crystal; theory; remark; result
cubic CdS(110)/ZnTe(110) heterojunction; r2SCAN+rVV10; this method missed its lab check; conduction band offset ΔEc (positive if lower in ZnTe) -1.28 eV
InP(110)/CuInSe2(110) heterojunction; r2SCAN+rVV10 with dielectric-dependent hybrid r2SCAN band edges; this method missed its lab check; conduction band offset ΔEc (positive if lower in CuInSe2) 0.52 eV
I-42d CuInSe2(110) on I-42d CuAlTe2(110); r2SCAN+rVV10; this method missed its lab check; conduction band offset ΔEc (positive if lower in CuAlTe2) -1.70 eV